First-principles data

DFT (r2SCAN) run on Cd5TeSe4 (space group P3m1) finished: net moment = 0.00 μB/formula unit
DFT (r2SCAN) run on W5AuBi (space group P3m1) finished: total spin moment per formula unit = 0.00 μB
r²SCAN+U run on Mn3Sr4O10 (space group Cmce) finished: total spin moment per formula unit = 0.00 μB
DFT (PBEsol) run on RhNiMnSc (space group Pmmm) (remark: another spin order may be lower) finished: magnetic moment = 4.39 μB per formula unit
DFT (r2SCAN) run on Ga3Ni12Mg (space group P4/mmm) finished: net moment = 4.21 μB/formula unit
DFT (r2SCAN) run on Fe3CrNb4 (space group P4/mmm) (remark: another spin order may be lower) finished: magnetic moment = 4.06 μB/formula unit
DFT (r2SCAN) run on V3PO7 (space group R3m) finished: magnetic moment per formula unit = 6.00 μB
DFT (r2SCAN) run on Sn4MnMg (space group I4/mcm) finished: total magnetic moment = 0.00 μB per formula unit